We ran r²SCAN+rVV10 on Sr2PtBr [P21/m] and found that its wavelength (dip in reflectance) is 420 nm and its reflectance (dip in reflectance) is 25 %.

We ran r²SCANh on orthorhombic B3N2P [Imm2, orthorhombic] (biaxially strained by +3.6% in the (100) plane) and found that its calculated smallest direct gap is 1.067 eV.

We ran r²SCAN on MgSiAsP [I212121] (at 600 K) and found that its lattice thermal conductivity (a) is 7.8 W/(m K), its lattice thermal conductivity (b) is 8.5 W/(m K) and its lattice thermal conductivity (c) is 7.3 W/(m K).

When orthorhombic Ta2Nb3W [Cmmm, orthorhombic] is calculated with r²SCAN, the states at the Fermi level per eV per atom of its element (Ta 5d) is 1.11, the states at the Fermi level per eV per atom of its element (Nb 4d) is 1.00 and the states at the Fermi level per eV per atom of its element (W 5d) is 0.77.

We ran r²SCAN+rVV10 on monoclinic C7H4O2SZn [C2/c, monoclinic] and found that its electron mass (at 18° from the normal to the bc plane) is 1.3 m_e, its electron mass (along b) is 3.4 m_e and its electron mass (at 18° from c) is 5.0 m_e.

When Sn3SiS4Se4 [P2/m] is calculated with evGW0@r²SCAN, the calculated smallest direct gap is 1.908 eV.

We ran rVV10 on a sheet of N2S3Cl2 [P21] (3 layers) and found that its hole mass (harmonic mean over directions) is 2.084 m_e.

When wurtzite-stannite Cu2HgSiSe4 is calculated with HSE06 + SOC, the undoped Seebeck coefficient with scattering by density of states (600 K) is -846 μV/K and the undoped Seebeck coefficient with scattering by density of states (900 K) is -559 μV/K.

We ran r²SCAN with HSE06 band edges on v_In in orthorhombic ordered In0.5Al0.5N [Pmc2_1, orthorhombic] and found that its emission width at 300 K (hole capture at charge -1) is 0.37 eV.

When monoclinic BaFeN2 [C2/c, monoclinic] is calculated with r²SCAN, the plasma frequency is 0.89 eV, the rms Fermi velocity is 1.39 ×10⁵ m/s, the resistivity times mean free path is 105 ×10⁻¹⁶ Ω m², the lowest plasma frequency is 0.35 eV, the highest plasma frequency is 1.33 eV and the resistivity times mean free path along best axis is 49.9 ×10⁻¹⁶ Ω m².

We ran r²SCAN + SOC on n-type conduction in orthorhombic BaCaZnP2 [Cmc2_1, orthorhombic] (remark: The undoped crystal's own electrons and holes change the coefficient by 10 μV/K or more up to 10¹⁸ per cm³ at 900 K, and the second set's often at heavier doping and lower temperature too. Those values hang on the gap, and on giving electrons and holes the same relaxation time. r2SCAN usually makes a gap too narrow. HSE06 gives these bands a gap of 1.18 eV) and found that its highest power factor over relaxation time (300 K) is 3.9 ×10¹⁰ W/(m K² s), its highest power factor over relaxation time (600 K) is 12 ×10¹⁰ W/(m K² s) and its highest power factor over relaxation time (900 K) is 26 ×10¹⁰ W/(m K² s).

When Ru_Fe in hexagonal Fe3Al2Ge [P6_3/mmc, hexagonal] (1 of 18 replaced) is calculated with MS-PBEl (remark: doubtful: it includes the strain energy of another functional's geometry), the substitution energy is -0.01 eV.

When Na2CuInF7 [Pnma] is calculated with r²SCAN+U, the nearest neighbours (Cu–F) is 1.88 Å, the nearest neighbours (In–F) is 2.06 Å and the nearest neighbours (Na–F) is 2.25 Å.

We ran r²SCAN+rVV10 on SrLaSe2F [P4/nmm] and found that its energy of formation is -2.85 eV per atom.

We ran r²SCAN on cubic ordered Zr0.125Ti0.875N [Fm-3m, cubic] (T = 600 K) (remark: metallic, and in good metals electrons carry most of the heat; by r2SCAN, their part is 36 W/(m K) at 300 K; the lattice part leaves out scattering by electrons, so may be too high) and found that its lattice thermal conductivity is 14 W/(m K), its isotopically pure lattice thermal conductivity is 15 W/(m K), its lattice thermal conductivity in 100 nm grains is 8.5 W/(m K), its lattice thermal diffusivity is 3.7 mm²/s, its isochoric heat capacity is 3.89 MJ/(m³ K) and its heat capacity weighted anharmonic linewidth percent of frequency is 3.2.

When monoclinic Ga7BN8 [Cm, monoclinic] is calculated with r²SCAN, the elastic constant (C11) is 439 GPa, the elastic constant (C12) is 101 GPa, the elastic constant (C13) is 103 GPa, the elastic constant (C22) is 382 GPa, the elastic constant (C23) is 136 GPa and the elastic constant (C33) is 388 GPa.